Simulation summary

crystal  space group  system  functional  DOS near E_F (about ±0.2 eV) [states/eV per atom]  strain energy [meV atom⁻¹]  mean in-plane stress σ_∥ (positive = tensile) [GPa]
rhombohedral Sc₂GeAt₂  R3̄m  -2% (0001) biaxial strain  r2SCAN+D3(BJ)  0.123  8.415  -2.165